Simulation summary

compound, case, method, ħω_po [meV]
orthorhombic TaBiO₄, "temperature: 600, bands: hse06, carriers: electrons, doping: 19", phonons at Γ and the response to a field (r2SCAN+rVV10), 63